Simulation summary

Calculations on ordered PbSe0.5Te0.5 (space group R-3m) with PET-OMAD-S (machine-learned potential) yield a cell volume V (hexagonal axes) of 370.3 Å³ and a number of atoms in the cell of 12.

With DFT (r2SCAN), we obtain for Na2HfH6 (space group P-62m) a unit cell volume (9 atoms) of 114.0 Å³.